Calculations on Ru2Co3PtAl6 (P4/mmm) with r2SCAN yield a cell volume V (12 atoms) of 150.5 Å³ and a volume per atom of 12.54 Å³.